Computed values

rhombohedral LaCo₂Ru (R3m, #160) by r²SCAN → electrons per atom (filled shells, Ru 4d) 7.4, band centre from the Fermi level (filled shells, Ru 4d) -2.52 eV
trigonal Cs₃RbCd₂F₉ (P-3m1, #164) by r²SCAN → electrons per atom (filled shells, F 2p) 5.7, band centre from the Fermi level (filled shells, F 2p) -1.58 eV
La2In (Cmcm) by r²SCAN → electrons per atom (filled shells, In 5p) 2.0, band centre from the Fermi level (filled shells, In 5p) -1.37 eV
orthorhombic Ba₂MnSnTe₅ (Cmc2₁, #36) by r2SCAN+rVV10 → electrons per atom (filled shells, Ba 5p) 6.0, band centre from the Fermi level (filled shells, Ba 5p) -13.11 eV, electrons per atom (filled shells, Mn 3d) 5.4, band centre from the Fermi level (filled shells, Mn 3d) -3.04 eV, electrons per atom (filled shells, Sn 5s) 1.4, band centre from the Fermi level (filled shells, Sn 5s) -8.15 eV
tetragonal ScNi₂Ge₂Si (I4/mmm, #139) by r²SCAN → electrons per atom (filled shells, Sc 3d) 1.9, band centre from the Fermi level (filled shells, Sc 3d) -2.18 eV, electrons per atom (filled shells, Ni 3d) 8.9, band centre from the Fermi level (filled shells, Ni 3d) -2.54 eV, electrons per atom (filled shells, Ge 4s) 1.4, band centre from the Fermi level (filled shells, Ge 4s) -9.18 eV
triclinic C₂₁H₁₀BrClMnNO₄ (P-1, #2) by r2SCAN+rVV10 → electrons per atom (filled shells, C 2p) 2.6, band centre from the valence band top (filled shells, C 2p) -5.27 eV, electrons per atom (filled shells, O 2p) 4.4, band centre from the valence band top (filled shells, O 2p) -5.87 eV, electrons per atom (filled shells, Br 4p) 5.5, band centre from the valence band top (filled shells, Br 4p) -1.26 eV
tetragonal NaAcMo₂O₈ (I-4, #82) by r²SCAN → electrons per atom (filled shells, Ac 6d) 1.0, band centre from the valence band top (filled shells, Ac 6d) -2.72 eV, electrons per atom (filled shells, Ac 5f) 0.4, band centre from the valence band top (filled shells, Ac 5f) -2.00 eV, electrons per atom (filled shells, Mo 4d) 3.4, band centre from the valence band top (filled shells, Mo 4d) -3.53 eV
tetragonal EuMo₂Ge₂N (P4/mmm, #123) by r²SCAN → electrons per atom (filled shells, Eu 5d) 1.7, band centre from the Fermi level (filled shells, Eu 5d) -3.80 eV, electrons per atom (filled shells, Eu 4f) 6.8, band centre from the Fermi level (filled shells, Eu 4f) -0.52 eV, electrons per atom (filled shells, Mo 4d) 5.0, band centre from the Fermi level (filled shells, Mo 4d) -2.99 eV
monoclinic TlNiNpSe₃ (P2₁/m, #11) by r2SCAN+rVV10 → electrons per atom (filled shells, Np 5f) 4.1, band centre from the Fermi level (filled shells, Np 5f) -0.75 eV, electrons per atom (filled shells, Se 4p) 4.5, band centre from the Fermi level (filled shells, Se 4p) -2.93 eV
monoclinic C₁₂H₁₁N₃O₅ (P2₁, #4) by r2SCAN+rVV10 → electrons per atom (filled shells, N 2p) 3.2, band centre from the valence band top (filled shells, N 2p) -6.32 eV
rhombohedral Cs₂HfTe₃O₁₂ (R-3m, #166) by r²SCAN → electrons per atom (filled shells, Cs 5p) 6.0, band centre from the valence band top (filled shells, Cs 5p) -5.68 eV, electrons per atom (filled shells, Hf 5d) 1.7, band centre from the valence band top (filled shells, Hf 5d) -3.11 eV, electrons per atom (filled shells, Te 5s) 0.7, band centre from the valence band top (filled shells, Te 5s) -9.71 eV
monoclinic AsSe₅ (Cm, #8) by r2SCAN+rVV10 → electrons per atom (filled shells, As 4s) 1.8, band centre from the Fermi level (filled shells, As 4s) -10.79 eV, electrons per atom (filled shells, As 4p) 2.8, electrons per atom (filled shells, Se 4p) 4.1, band centre from the Fermi level (filled shells, Se 4p) -3.21 eV